With r²SCAN, we obtain for TbOsGa3 (Pm-3m, No. 221) a phonon cutoff energy of 31 meV.
With r²SCAN, we obtain for La3TiSb5 (P63/mcm, No. 193) a phonon cutoff energy of 27 meV.
Calculations on TiAl3-type Pd3In with r²SCAN yield a phonon cutoff energy of 25 meV.
With PBEsol on HSE06 bands + spin-orbit coupling, we obtain for p-type transport in HZO (HfZrO4) (P21, No. 4) a phonon cutoff energy of 98 meV.
Calculations on electrons in CdZn7Se8 (F-43m) with PBEsol on HSE06 bands yield a phonon cutoff energy of 30 meV.
Calculations on Zr2GeSiTe2 (P-4m2) with r²SCAN yield a phonon cutoff energy of 39 meV.
Calculations on Sr3Ir4Sn4 (I-43m, No. 217) with PBEsol + spin-orbit coupling yield a phonon cutoff energy of 30 meV.
With r²SCAN, we obtain for DyAl3 (P63/mmc, No. 194) a phonon cutoff energy of 38 meV.
Calculations on PdAu2Zn2 (R-3m, No. 166) with r²SCAN yield a phonon cutoff energy of 25 meV.
With r²SCAN, we obtain for Ta3Ni2Si (Fd-3m, No. 227) a phonon cutoff energy of 46 meV.
Calculations on p-type transport in GaAlN2 (Pmc21, No. 26) with PBEsol on HSE06 bands + spin-orbit coupling yield a phonon cutoff energy of 105 meV.
With r²SCAN, we obtain for ThRh (Cmcm, No. 63) a phonon cutoff energy of 19 meV.